Calculated properties

Calculations on the (100) surface of KNbO3 (Amm2) with the study of adsorption in HSE06+D4 (starting from r2SCAN's structures) yield an adsorption energy of OH by HSE06+D4 of 1.33 eV.